Calculated properties

InGe6Se8 in R-3, no. 148 / r²SCAN+rVV10 / energy above hull: 117 meV/atom / cohesive energy: 3.46 eV/atom / states at Fermi level: 0.38 per eV per atom / unenhanced Sommerfeld coefficient: 13.3 mJ/(mol K²) / density: 5.19 g/cm³
CuCoAs in P4/nmm, no. 129 / DFT (r2SCAN) / energy above hull: 97 meV/atom / cohesive energy: 3.87 eV/atom / states at Fermi level: 0.61 per eV per atom / unenhanced Sommerfeld coefficient: 4.32 mJ/(mol K²) / density: 8.35 g/cm³
Al2TaSc in P4/mmm, no. 123 / DFT (r2SCAN) / energy above hull: 73 meV/atom / cohesive energy: 5.15 eV/atom / states at Fermi level: 0.37 per eV per atom / unenhanced Sommerfeld coefficient: 3.52 mJ/(mol K²) / density: 6.55 g/cm³ / formation energy with spin-orbit coupling: -0.361 eV/atom
Hg4Pd in Im-3m, no. 229 / DFT (r2SCAN) / energy above hull: 0.0 meV/atom / cohesive energy: 1.32 eV/atom / states at Fermi level: 0.23 per eV per atom / unenhanced Sommerfeld coefficient: 2.70 mJ/(mol K²) / density: 12.17 g/cm³ / formation energy with spin-orbit coupling: -0.151 eV/atom